Simulation summary

Compound  Space group  Theory  Unit cell volume (hexagonal axes) [Å³]  Number of formula units Z
Cu3NbTeSe3  R3m  r2SCAN  567.4  3